Simulation summary

We ran r2SCAN on Ca2Mg [P4/mmm] and found that its energy above the convex hull is 13 meV per atom, its atomization energy per atom is 2.01 eV atom⁻¹, its DOS at the Fermi level is 0.90 per eV per atom, its bare Sommerfeld coefficient is 6.36 mJ/(mol K²) and its crystallographic density Dx is 1.64 g/cm^3.
When Sc2MgInN [P4/mmm] is calculated with r2SCAN, the energy above the convex hull is 65 meV per atom, the atomization energy per atom is 4.45 eV atom⁻¹, the DOS at the Fermi level is 0.10 per eV per atom, the bare Sommerfeld coefficient is 1.15 mJ/(mol K²) and the crystallographic density Dx is 4.69 g/cm^3.
When Y4Pd3 [R-3m] is calculated with r2SCAN, the energy above the convex hull is 73 meV per atom, the atomization energy per atom is 4.83 eV atom⁻¹, the DOS at the Fermi level is 0.69 per eV per atom, the bare Sommerfeld coefficient is 11.34 mJ/(mol K²) and the crystallographic density Dx is 6.67 g/cm^3.
We ran r2SCAN on Y2Pt3AuGa4 [P-4m2] and found that its energy above the convex hull is 26 meV per atom, its atomization energy per atom is 4.95 eV atom⁻¹, its DOS at the Fermi level is 0.48 per eV per atom, its bare Sommerfeld coefficient is 11.2 mJ/(mol K²), its crystallographic density Dx is 11.01 g/cm^3 and its DFT+SOC formation energy is -0.938 eV atom⁻¹.